First-principles data

## CoWO3F2 (Cmcm)
r2SCAN+U results
cell volume per atom: 13 Å³/atom

## Fe2Ni (P-3m1), -1% biaxial strain in the (11-20) plane
PET-OMat-S (machine-learned potential) results
cell volume per atom: 11 Å³/atom